DFT results

(221)-oriented Al3Fe surface in P4_2/mnm, non-spin-polarized
functional: r²SCAN
remark: may be polar
surface energy γ: 2.01 J/m^2

(100)-oriented AsBe2P3Sn2 surface in C2
functional: r²SCAN+rVV10
surface energy γ: 1.15 J/m^2

(010)-oriented AsK3S11Ta2 surface in Cc, S termination above 2 K
functional: r²SCAN
surface energy γ: 0.14 J/m^2

(11-20)-oriented CRhV2 surface in R3m, 4.3 Å thick film
functional: PBEsol
surface energy γ: 3.15 J/m^2

(110)-oriented Co7Fe8Ni surface in Pm-3m
functional: r²SCAN
surface energy γ: 2.53 J/m^2

(112)-oriented AgCu2PTe4 surface in I-42m
functional: r²SCAN+rVV10
surface energy γ: 0.46 J/m^2

(110)-oriented Ta2W surface in I4/mmm, Ta2W termination above Ta2W
functional: r²SCAN
surface energy γ: 2.85 J/m^2

(001)-oriented ordered Ga0.5Al1.5Te3 surface in Pm
functional: r²SCAN+rVV10
surface energy γ: 0.11 J/m^2

(110)-oriented Sc3Se4 surface in Cmmm, a half-occupied layer of Sc termination above 2 Se
functional: r²SCAN
surface energy γ: 0.78 J/m^2

(110)-oriented ordered Mg0.5Zn0.5Se surface in Pmn2_1, MgZnSe2 termination above MgZnSe2
functional: r²SCAN+rVV10
surface energy γ: 0.53 J/m^2

GdVO3 in Pnma, (100) surface, 8.4 Å film
functional: r²SCAN
remark: not the ground state; doubtful: it includes the strain energy of another functional's geometry
surface energy γ: 1.45 J/m^2

(010)-oriented MnP2Rb2S6 surface in P2_1/c, 6.1 Å thick film
functional: r²SCAN
surface energy γ: 0.14 J/m^2

ZrTiPd in P4/nmm, (100) surface, 7.9 Å film
functional: r²SCAN+rVV10
remark: doubtful: it includes the strain energy of another functional's geometry
surface energy γ: 2.29 J/m^2

(10-10)-oriented Ni5Si surface in P-62m, 11.0 Å thick film
functional: r²SCAN+rVV10
remark: doubtful: it includes the strain energy of another functional's geometry
surface energy γ: 2.97 J/m^2

(100)-oriented O6Sn2Ti surface in P4_2/mnm, 3 O termination above TiSn2
functional: r²SCAN
surface energy γ: 1.24 J/m^2

(10-12)-oriented AlCo3Mn2 surface in P-3m1
functional: r²SCAN
surface energy γ: 2.33 J/m^2